First-principles data

crystal & symmetry & case & functional & remark & result \\
\hline
barium phosphide (BaP3) & No. 12 & temperature: 600 K & r2SCAN+rVV10 & - & median mean free path (MFP) of heat-conducting phonons 19 nm; thermal-conductivity-weighted median phonon group velocity 2.4 km/s; median lifetime of heat-carrying phonons 7.1 ps \\
magnesium monosulfide & No. 160 & Cl substituting for S, 3a (0, 0, 0.53), allowed μi giving the lowest defect ΔHf & r2SCAN with HSE06 band edges & further charges may be stable & defect formation energy ΔHD,q (q = +1, EF = EV) -2.54 eV \\
TiCs2F2Cl4 & No. 12 & - & r²SCAN & - & mean atomic volume 28.8 Å³ per atom \\
Ba3Ca3Bi2SbH3 & R32 & at 8 GPa & GGA-PBEsol & - & wavenumber of the lowest-lying optical phonon at the Brillouin zone centre (negative if imaginary) 43.42 cm-1 \\
2D heterostructure MoSeTe/In2Se3-oct & - & - & r2SCAN+rVV10 & unreliable, as it has next to no gap & Eb 15.63 meV Å⁻²; vdW gap width 3.668 angstrom; interface dipole energy -0.562 eV \\
CaCoCH & No. 131 & double counting: fixed, bands: pbesol, kelvin: 600 & PBEsol+DMFT at 600 K with a fixed double counting & - & relative DMFT spectral weight of the magnetic ions at the poorer gap edge (taken as 0 for no gap or a gap set by a wide band) 0.00 % \\
HfZrRhCu & Amm2 & - & r²SCAN & - & Zr quadrupolar coupling magnitude 22.1 MHz; position of the highest-frequency peak in the zirconium NQR spectrum 6.61 MHz; electric field gradient (EFG) Vzz at rhodium nuclei 6.28 ×10²¹ V/m²; asymmetry parameter η of the Rh EFG tensor 0.27; electric field gradient (EFG) Vzz at copper nuclei 4.50 ×10²¹ V/m²; asymmetry parameter η of the Cu EFG tensor 0.17 \\
Ag3Ge15O26 & No. 6 & - & r²SCAN & - & calculated band-gap energy 0.00 eV \\
C18H28Br2O2 & No. 2 & - & r2SCAN+rVV10 & - & number of 2p electrons per carbon atom in filled states 2.9; centre of gravity of the occupied C 2p states with respect to the top of the valence band -4.94 eV; number of 1s electrons per hydrogen atom in filled states 0.7; centre of gravity of the occupied H 1s states with respect to the top of the valence band -5.10 eV; number of 2p electrons per oxygen atom in filled states 4.3; centre of gravity of the occupied O 2p states with respect to the top of the valence band -4.96 eV \\
Ge2SiSe6 & C2/c & - & r2SCAN+rVV10 & - & hole effective mass at 10° from the normal to the bc plane 0.97 m_0; mh* along b 1.0 m_0; mh* (10° from c) 3.5 m_0 \\
Ba3YAl8 intermetallic & No. 160 & - & r²SCAN & - & unscreened Drude plasma frequency ħω_p 3.99 eV; unscreened plasma energy (minimum over polarisation directions) 3.68 eV; lowest-energy plasmon 11.66 eV; negative of the ratio of the real to the imaginary part of the permittivity at 633 nm 0.28; percentage of solar radiation absorbed by an opaque slab 37 %; visible transmittance T_vis at a film thickness of 10 nm 22 % \\
SrAs2O6 & No. 162 & - & r2SCAN+rVV10 & - & electron density-of-states effective mass 0.47 m_0; hole DOS mass 16.70 m_0; smallest vertical gap to the next band up among states near the conduction band edge 1.65 eV; smallest principal value of the conduction-band effective mass tensor 0.43 m_0; maximum directional electron effective mass 0.62 m_0; splitting between the spin-up and spin-down conduction band minima 0.00 eV \\
lutetium tungstate & No. 15 & - & r²SCAN & - & Pugh's ratio B/G 2.09; compressional wave velocity 4.16 km/s; transverse speed of sound 2.25 km/s; average speed of sound 2.51 km/s; Debye temperature 318 K; minimum lattice thermal conductivity 0.87 W/(m·K) \\
NiCu2 intermetallic & No. 164 & +1.5% uniaxial deformation along [11-20] & HSE & - & wavenumber of the lowest-lying optical phonon at the Brillouin zone centre (negative if imaginary) 97.71 cm-1 \\
La2Y2CBi2 & I4/mmm & - & r2SCAN+rVV10 & - & free-carrier plasma frequency 2.62 eV; root-mean-square Fermi velocity 3.08 ×10⁵ m/s; product of resistivity and mean free path 25.4 ×10⁻¹⁶ Ω m²; minimum unscreened plasma frequency 2.32 eV; maximum Drude plasma frequency 2.75 eV; resistivity × MFP along the best axis 23.2 ×10⁻¹⁶ Ω m² \\
CsTeF5 & Pnma & - & r²SCAN & - & Pugh's ratio B/G 2.23; compressional wave velocity 2.26 km/s; transverse speed of sound 1.20 km/s; average speed of sound 1.34 km/s; Debye temperature 147 K; minimum lattice thermal conductivity 0.35 W/(m·K) \\
Ag2CuPO4 & P1 & - & HSE06 with spin–orbit coupling & - & intrinsic conductivity per unit relaxation time (σ/τ) at T = 900 K 0.00049 ×10¹⁸ per Ω m s \\
CuAlSiSe4 & I-4 & - & HSE & without LO-TO splitting & maximum zone-center phonon frequency (no LO-TO splitting) 428 cm-1 \\
Tl5Te2Br & No. 140 & - & r2SCAN+rVV10 & - & ∂Eg/∂p -161 meV/GPa; calculated derivative of the band gap with respect to ln V 4.08 eV; calculated aV (lowest direct gap) 4.08 eV; modulus of hydrostatic compression 25.3 GPa \\
C7H12O10SZn & Cc & - & r2SCAN+rVV10 & - & energy above the ground-state hull 108 meV/atom; cohesive energy 4.56 eV atom⁻¹; mass per unit volume 2.02 g/cc \\
double perovskite WNiCa2O6 & - & (0 1 0) face & r2SCAN+U & - & surface energy σ 1.17 J/m^2 \\
cadmium lead bismuth arsenide (Cd2Pb2BiAs3) & No. 5 & in the unit cell of Cd2Sn2BiAs3 & r²SCAN & - & average DOS within approximately ±0.2 eV of the Fermi level 0.055 states/eV per atom \\
Sr6Mg2Sb2Te5 & R-3m & - & r2SCAN+rVV10 & - & net spin moment 0.00 Bohr magnetons per atom \\
CdLaPS & No. 166 & - & BEEF-vdW & - & mean atomic volume 25.6 Å³ per atom \\
Pb2Cs2Te2Se & No. 12 & - & r2SCAN with spin–orbit coupling & - & spin splitting ΔEVB 0.00 meV; valence-band spin-splitting strength αv 0.00 eV Å; energy separation of the spin-split conduction bands 0.00 meV; spin-splitting coefficient α for conduction electrons 0.00 eV Å \\
ScPt2Zn2 intermetallic & No. 123 & - & HSE & - & mean atomic volume 17.0 Å³ per atom \\
Ru2IrGa3 intermetallic & No. 123 & Mössbauer signal from 99Ru nuclei & r²SCAN & - & Ru isomer shift δ (vs. Ru metal) -0.60 mm/s; electric quadrupole interaction parameter eQV_zz for ruthenium 0.07 mm/s; electric field gradient (EFG) Vzz at ruthenium nuclei 0.87 ×10²¹ V/m²; asymmetry parameter η of the Ru EFG tensor 0.00 \\
MnNi12Si3 & P4/mmm & - & r²SCAN & - & bulk modulus B 223 GPa \\
CdMgTe (Cd content 37.5%)/ZnMgTe (Zn content 31.25%), pseudomorphic on CdTe(001) & - & - & HSE06 with spin–orbit coupling & - & CBO (Zn0.3125Mg0.6875Te relative to Cd0.375Mg0.625Te) 0.197 eV; VBO (Cd0.375Mg0.625Te relative to Zn0.3125Mg0.6875Te) -0.029 eV; calculated energy gap of Cd0.375Mg0.625Te 2.219 eV; calculated energy gap of Zn0.3125Mg0.6875Te 2.386 eV \\
SrHfS3 & R3c & - & HSE & - & calculated direct gap Eg^dir 2.30 eV; calculated SOC-corrected band gap 2.20 eV; calculated direct band gap with SOC 2.20 eV \\
FeRh15O24 & R3 & - & r2SCAN+U & - & net spin moment 0.00 Bohr magnetons per atom \\
Cs2RbNp3O12 & R-3m & - & r²SCAN & - & basal-plane hole effective mass 4.2 m_0; hole effective mass along c 11 m_0 \\